Cd5MnBr12 in C2/m
functional: r2SCAN+U+rVV10
energy above the ground-state hull: 1 meV/atom
volumetric mass density: 5.11 g cm⁻³

Zr4Ni2N in Fd-3m, No. 227
functional: DFT-r2SCAN
heat of formation: -0.84 eV atom⁻¹

ZrTaAl in Imma
functional: DFT-r2SCAN
width of the hyperbolic frequency range: 0.00 eV
mean interband ε″ (800–2500 nm): 42

Rb2NbI4Cl2 in C2/m, No. 12
functional: r2SCAN+rVV10
modulus of the Nb atomic spin moment with SO coupling: 0.61 μB

Y4NiS3 in P2/c, No. 13
functional: isotropic Eliashberg theory in r2SCAN
superconducting critical temperature Tc (isotropic Migdal–Eliashberg, r2SCAN, with any spin–orbit coupling correction): 0.0 K

Ce2AlN3 in C2/c, No. 15
functional: DFT-r2SCAN
heat of formation: -1.58 eV atom⁻¹

(100)-oriented SrScSb surface in P4/nmm, No. 129, 6.8 Å slab
functional: WC
density of electronic states g(E) within roughly 0.2 eV on either side of the Fermi level: 0.970 states/eV per atom

R-3m Bi(01-12) on Cmcm CrB(010)
functional: r2SCAN+rVV10
interface separation energy: 2.56 J/m²
shortest interatomic distance across the interface: 2.72 Å
work function of Bi minus that of CrB: -0.191 eV

MgMn6P4 in P-6m2, No. 187
functional: DFT-r2SCAN
nearest-neighbour Mn–P distance: 2.31 Å
nearest-neighbour Mg–P distance: 2.74 Å

Ac2UNpN6 in Fm-3m
functional: DFT-r2SCAN
electron DOS effective mass: 1.4 mₑ
effective density of states for electrons at room temperature: 4.2e+19 cm^-3
gap to the next-higher conduction band in the same spin channel: 0.00 eV
exchange splitting between the conduction band minima of the two spin channels: 0.10 eV
hole effective mass mp*: 0.79 mₑ
mh* (DOS): 1.0 mₑ

CuAg2Au6 in C2/m, No. 12
functional: DFT-r2SCAN
real permittivity ε′ at 633 nm: -11
ε2 at 633 nm: 3.6

C12H17NS in P2_1, No. 4
functional: r2SCAN+rVV10
heat of formation: -0.09 eV atom⁻¹

Ba3LaSn2O9 in P-3m1, No. 164
functional: DFT-r2SCAN
plasma energy: 0.90 eV
Fermi velocity vF (rms): 0.99 ×10⁵ m/s
ρλ: 64.8 ×10⁻¹⁶ Ω m²
smallest intraband plasma frequency: 0.72 eV
max. plasma freq.: 0.98 eV
figure of merit ρλ along the optimal transport axis: 56.0 ×10⁻¹⁶ Ω m²

Ta4CoSi in I422, No. 97, uniaxial [110] strain of +1.6%
functional: DFT-r2SCAN
frequency of the lowest Γ-point optical mode (negative values denote imaginary frequencies): 92.26 cm^-1

La2Ni3 in Cmcm
functional: DFT-r2SCAN
5d-projected local density of states at the Fermi level per eV per lanthanum atom: 0.71
4f-projected local density of states at the Fermi level per eV per lanthanum atom: 0.063
3d-projected local density of states at the Fermi level per eV per nickel atom: 0.59

Ca3IrO6 in P21/c
functional: r2SCAN and PBEsol+U
centre of the most intense infrared absorption band: 570 cm^-1
absolute infrared intensity of the most intense band: 1684 km/mol
combined IR intensity of all vibrational modes: 10372 km/mol
wavenumber of the highest-lying longitudinal polar phonon: 692 cm^-1

SOBr2 in P2_1/m, No. 11
functional: HSE06+D3(BJ)
frequency of the lowest Γ-point optical mode (negative values denote imaginary frequencies): 29.50 cm^-1

Pb3TiO5 in P2_1, No. 4
functional: DFT-r2SCAN
separation between the self-trapped electron level and the bottom of the conduction band: 1.03 eV
electron self-trapping energy: 0.02 eV
self-trapping energy of a metal- or metalloid-centered electron polaron: 0.02 eV

MoTeS/PtSSe heterobilayer
functional: r2SCAN+rVV10 with HSE06 band edges
remark: this method failed a lab check: barrier for holes
VBO (PtSSe relative to MoTeS): 0.125 eV

SrAuF4 in I4/mcm, No. 140
functional: DFT-r2SCAN
average self-force constant of Sr: 125 N/m
average self-force constant of Au: 247 N/m
average self-force constant of F: 86 N/m

crystalline Zr3Sc/amorphous Al2O3 interface, with 4.5 O/nm² at the interface
functional: r2SCAN with HSE06 band edges
remark: a learned potential made the glass; doubtful
p-type Schottky barrier height: 4.836 eV

La12Cu6O25 in C2
functional: DFT-r2SCAN
electron effective mass along a direction 3° from [001]: 0.51 mₑ
b-axis electron effective mass: 4.9 mₑ
me* at 3° from the (100) plane normal: 5.3 mₑ

iron orthosilicate in I-42d, No. 122
functional: DFT-r2SCAN
K0: 139 GPa
lab value: Fe2SiO4 (γ, spinel, Fd-3m): bulk modulus 193 GPa (adiabatic, ultrasonic)

Na4Pt3TiO8 in C2/m, No. 12
functional: r2SCAN with HSE06 band edges
remark: only lower bounds
p-type pinning level above the valence band edge: -0.38 eV
n-type pinning energy below the conduction band minimum: 1.54 eV

MnFeCoNi in R3m
functional: PET-OMat-S (machine-learned potential)
remark: without LO-TO splitting
ω_max(Γ): 285 cm^-1

Y10Ta4O25 in Pm, No. 6
functional: DFT-HSE06
calculated band gap Eg: 4.93 eV

brannerite-type CdV2O6 in C2/m, interstitial V
functional: r2SCAN with HSE06 band edges
remark: further charges may be stable
free-to-bound emission linewidth at room temperature (hole capture in charge state +3): 0.58 eV

hexagonal Cr2AlC(0001)/tetragonal Ti5Se4(110) interface, coincidence cell 2
functional: r2SCAN+rVV10
interface separation energy: 2.45 J/m²
shortest interatomic distance across the interface: 2.30 Å
work function of Cr2AlC minus that of Ti5Se4: 1.06 eV

Mn0.133Al0.867Sb in F-43m, No. 216, random substitutional alloy
functional: r2SCAN+rVV10
heat of mixing: 15.3 meV/atom
symmetric Margules parameter W: 0.264 eV per shared site
total spin moment per atom: 0.27 μB per atom
volumetric mass density: 4.33 g cm⁻³
excess volume relative to Vegard's law: 0.1 %

SiTeI in C2/m
functional: r2SCAN+rVV10
hole effective mass at 7° from the normal to the ab plane: 0.30 mₑ
mh* (7° from a): 0.91 mₑ
hole effective mass along b: 1.4 mₑ

quadruple perovskite SmCu3Mn4O12 in Im-3, No. 204
functional: DFT-HSE06
remark: 4f levels left out
calculated single-spin-channel band gap: 3.34 eV

Y4Co2Pt2BC in I4/mmm, No. 139
functional: DFT-PBEsol
heat of formation: -0.57 eV atom⁻¹